AgAlSnS4 [I-4, #82], (001) in-plane biaxial strain of +1.6%, no out-of-plane cell relaxation by r2SCAN → energy relative to the unstrained cell 2.698 meV/atom, mean in-plane stress, positive in tension 1.081 GPa
Co3Pd4Ni [Pmm2, #25], uniaxial strain ε = -1% along [010] by PET-OMat-S (machine-learned potential) → energy relative to the unstrained cell 0.880 meV/atom, uniaxial stress, positive in tension -2.148 GPa
SnI2 [P3m1], +1.12% shear strain between [0001] and [1-100] by rVV10 → energy relative to the unstrained cell 0.133 meV/atom, shear stress 0.092 GPa
ordered Hg0.25Mg0.75Te [Amm2, #38], uniaxial strain ε = -2% along [001] by r2SCAN → energy relative to the unstrained cell 0.920 meV/atom, uniaxial stress, positive in tension -0.416 GPa
MgHg5Se4Te2 [P3m1], +2% biaxial strain in the (0001) plane by LDA → energy relative to the unstrained cell 5.957 meV/atom, mean in-plane stress, positive in tension 1.627 GPa
CaAgTeF [P4/nmm, #129], uniaxially strained by +1% along [001], zero transverse strain by PET-MAD-S 1.6 (machine-learned potential) → energy relative to the unstrained cell 0.512 meV/atom, uniaxial stress, positive in tension 0.754 GPa
Ga7P3As2Sb2 [R3m, #160], sheared by +2.4% between the [11-20] and [0001] axes by PBEsol → energy relative to the unstrained cell 1.496 meV/atom, shear stress 0.864 GPa
Ca2Ag7AuP4 [Pm, #6], -2.4% biaxial strain parallel to (001) by SevenNet-l3i5 (machine-learned potential) → energy relative to the unstrained cell 6.905 meV/atom, mean in-plane stress, positive in tension -2.474 GPa